1. BiSc2F3 (C2/m): r2SCAN+rVV10 ΔH_f -3.02 eV atom⁻¹
2. TbMgNi (Cmcm): DFT (r2SCAN) axial strain ε_a (%) at a volume strain of 1% 0.40, percentage b-axis strain at 1% volumetric strain 0.45, % change in c per 1% change in cell volume 0.15